First-principles data

Formula; Space group; Functional; Remark; Calculated energy difference ΔE (absorption onset minus band gap) [eV]; Optical absorption edge at 10 μm⁻¹ (direct transitions only) [eV]; Optical absorption coefficient for vertical transitions at a wavelength of 589 nm [per μm]; Ideal solar cell efficiency η (thickness L = 0.5 μm, direct absorption) [%]
RbGeAs; R3m, rhombohedral; r2SCAN+rVV10 shifted to the HSE06 gap; -; 0.07; 1.94; 13; 19.6
Ca2Bi2Se5; P-3m1; r2SCAN shifted to the HSE06 gap+SOC; -; 0.09; 1.67; 17; 22.5
K2CePd3S6; Fmmm; r2SCAN+rVV10 shifted to the HSE06 gap; -; 0.13; 2.04; 14; 24.0
BiNa5O5; C2/m, monoclinic; r2SCAN shifted to the HSE06 gap; -; 0.48; 3.26; 0.00; 4.6
La5TlS8; I-4, tetragonal; r2SCAN shifted to the HSE06 gap; -; 0.54; 3.33; 0.00; 7.8
WLiNaF6; C2/c, monoclinic; r2SCAN+U shifted to the HSE06 gap; -; 3.69; 6.46; 0.00; 0.9
MoW3Te2Se6; P3m1, trigonal; r2SCAN+rVV10 shifted to the HSE06 gap; -; 0.57; 1.81; 14; 17.5
TiPuRbCl6; C2/c, monoclinic; r2SCAN+U+rVV10 shifted to the HSE06 gap; -; 0.00; 1.70; 1.3; 15.3
SrAm2P2O8; R-3m, rhombohedral; r2SCAN shifted to the HSE06 gap; -; 0.28; 3.00; 0.00; 6.3
HgCu2I2Cl2; P2, monoclinic; r2SCAN+rVV10 shifted to the HSE06 gap; -; 0.04; 2.19; 8.1; 30.3
Cs2SnAs2Se9; P21; r2SCAN+rVV10 shifted to the HSE06 gap; -; 0.32; 2.60; 4.7; 22.4
double perovskite MoErSr2O6; -; r2SCAN+U shifted to the HSE06 gap; 4f levels left out; 0.56; 1.88; 8.2; 11.7
TiNa2Se3; C2/m, monoclinic; r2SCAN shifted to the HSE06 gap; -; 0.29; 1.96; 41; 21.1
PdBiKCl6; P312, trigonal; r2SCAN+rVV10 shifted to the HSE06 gap; -; 0.06; 4.26; 0.00; 4.2
CuPrSe2; P2_1/c, monoclinic; r2SCAN shifted to the HSE06 gap; 4f levels left out; 0.05; 2.43; 3.9; 28.1
PtOsTi2Sb2; I-42d, tetragonal; r2SCAN shifted to the HSE06 gap; -; 0.33; 2.22; 6.1; 19.6